crystal & space group & method & result \\
\hline
Mn2CoPd9 & P4/mmm, tetragonal & DFT-PBEsol & conventional cell volume (Z = 1) 169.4 Å³ \\
calcium hafnate (CaHfO3) & R-3, rhombohedral & LDA+U & conventional cell volume (hexagonal axes, Z = 6) 385.7 Å³ \\
Th3PaC4 & R-3m & r2SCAN+rVV10 & conventional cell volume (hexagonal axes) 443.3 Å³; number of atoms in the cell 24; volume per atom 18.47 Å³ \\
Mo4SSe7 & P3m1, trigonal & PET-OMat-S+D3(BJ) (machine-learned potential) & conventional cell volume 233.5 Å³; number of atoms in the cell 12 \\
alpha-quartz GeO2 & P3221 & DFT-PBE & conventional cell volume (9 atoms) 129.3 Å³ \\
trititanium aluminide (Ti3Al) & I4/mmm, tetragonal & DFT-PBEsol & conventional cell volume 129.4 Å³; number of atoms in the cell 8; volume per atom 16.18 Å³ \\
Co15Ga16 & Fm-3m, cubic & DFT-r2SCAN & conventional cell volume (Z = 4) 1478 Å³; volume per atom 11.92 Å³ \\
DyPdSb & P6_3mc, hexagonal & DFT-r2SCAN & conventional cell volume 134.4 Å³; number of atoms in the cell 6 \\
V4WMo3 & Pmmm, orthorhombic & DFT-r2SCAN & conventional cell volume 114.6 Å³; number of formula units Z 1; volume per atom 14.32 Å³ \\
Ta3Pd & Pm-3n, cubic & DFT-PBEsol & conventional cell volume (8 atoms) 135.3 Å³ \\
BaPb2O3 & C2/c, monoclinic & MACE-MPA-0 (machine-learned potential) & conventional cell volume 555.7 Å³; number of atoms in the cell 24 \\
Ag2ZnBr2I2 & P1 & r2SCAN+SOC & conventional cell volume (7 atoms) 230.5 Å³ \\
Y3Ge2 & R-3m, rhombohedral & BEEF-vdW & conventional cell volume (hexagonal axes, 15 atoms) 439.0 Å³ \\
TiNiAs & P-62m, hexagonal & DFT-r2SCAN & conventional cell volume (Z = 3) 123.3 Å³ \\
Al6N2P3As & P3m1, trigonal & GAM & conventional cell volume (Z = 1) 209.2 Å³ \\
CuAl2AsS2 & I-4m2 & PET-OMat-S (machine-learned potential) & conventional cell volume (12 atoms) 242.6 Å³; volume per atom 20.22 Å³ \\
Mg2Cu3Zn & R-3m & DFT-PBE & conventional cell volume (hexagonal axes) 269.5 Å³; number of formula units Z 3 \\
K2WO2F4 & C2/m, monoclinic & PET-OMat-S (machine-learned potential) & conventional cell volume 297.7 Å³; number of atoms in the cell 18 \\
Pd2Cu9Au2Zn3Sb2 & P-3m1 & DFT-r2SCAN & conventional cell volume 255.8 Å³; number of formula units Z 1 \\
YIn2AlN4 & Pmm2 & HISS & conventional cell volume (8 atoms) 114.6 Å³ \\
HfZrPt6B & P4mm, tetragonal & SevenNet-0 (machine-learned potential) & conventional cell volume 142.0 Å³; number of formula units Z 1; volume per atom 15.78 Å³ \\
Mg2ZnSSe2 & I-4m2 & DFT-PBE & conventional cell volume (Z = 2) 294.1 Å³ \\
Al5P4Sb & R3m, rhombohedral & PET-OMat-S (machine-learned potential) & conventional cell volume (hexagonal axes, 30 atoms) 673.7 Å³; volume per atom 22.46 Å³ \\
double perovskite Dy2NiMnO6 & - & r2SCAN+U & conventional cell volume (20 atoms) 216.0 Å³ \\
zinc-blende indium nitride & - & GFN1-xTB (tight binding) & conventional cell volume (8 atoms) 139.3 Å³; volume per atom 17.41 Å³ \\
Pd3CuZn2 & P4/mmm & HSE12s & conventional cell volume (6 atoms) 83.50 Å³ \\
LiBiO2 & R-3m, rhombohedral & r2SCAN+SOC & conventional cell volume (hexagonal axes) 161.2 Å³; number of atoms in the cell 12 \\
AgAl5 & Pmmm, orthorhombic & DFT-PBEsol & conventional cell volume 97.60 Å³; number of formula units Z 1; volume per atom 16.27 Å³ \\
LaRu2GeP & I4mm, tetragonal & PET-OMat-S (machine-learned potential) & conventional cell volume (Z = 2) 180.7 Å³ \\
HfNi2Si2 & I4/mmm, tetragonal & optPBE-vdW & conventional cell volume 137.8 Å³; number of formula units Z 2 \\
RuCoIrSi6 & Imm2 & PET-OMat-S (machine-learned potential) & conventional cell volume 257.1 Å³; number of atoms in the cell 18 \\
half-Heusler MgCuSb & - & PET-OMat-S (machine-learned potential) & conventional cell volume (12 atoms) 242.2 Å³; volume per atom 20.18 Å³ \\